AuAlSeS in Pma2 was studied in HSE06+D3, where its volume of the unit cell equals 194.6 Å³, its number of formula units Z equals 2 and its volume per atom equals 24.33 Å³.
Heusler MnNi₂Ge in #225 was studied in DFT (PBE), where its cell volume equals 195.7 Å³ and its number of formula units Z equals 4.
Within GFN1-xTB (tight binding), BiTe in #123 is found to have a cell volume (2 atoms) of 60.09 Å³ and a volume per atom of 30.04 Å³.
MnV₂O₅ in #63 was studied in r2SCAN+U, where its volume of the unit cell (Z = 4) equals 365.8 Å³.
Cr3OsS4 in P-1 was studied in DFT (r2SCAN), where its unit cell volume equals 222.6 Å³, its number of formula units Z equals 2 and its volume per atom equals 13.91 Å³.
Within DFT (PBEsol), β-MoSi₂ in #180 is found to have a cell volume (9 atoms) of 119.2 Å³.
MgZn₄Se₃Te₂ in #160 was studied in PET-OMat-S (machine-learned potential), where its unit-cell volume (hexagonal axes, 30 atoms) equals 801.4 Å³.
SrLaRu2Ge2 in P4mm was studied in DFT (r2SCAN), where its volume of the unit cell equals 136.6 Å³, its number of formula units Z equals 1 and its volume per atom equals 22.76 Å³.
InAlN₂ in #26 was studied in DFT (r2SCAN), where its cell volume V equals 102.2 Å³, its number of formula units Z equals 2 and its volume per atom equals 12.77 Å³.
Ta₃P in #86 was studied in DFT (r2SCAN), where its volume of the unit cell equals 519.4 Å³, its number of atoms in the cell equals 32 and its volume per atom equals 16.23 Å³.
AgSnSb in #216 was studied in vdW-DF-cx, where its cell volume equals 317.1 Å³ and its number of atoms in the cell equals 12.
SrCaZr2O6 in I-42m was studied in DFT (PBEsol), where its volume of the conventional unit cell equals 267.1 Å³ and its number of formula units Z equals 2.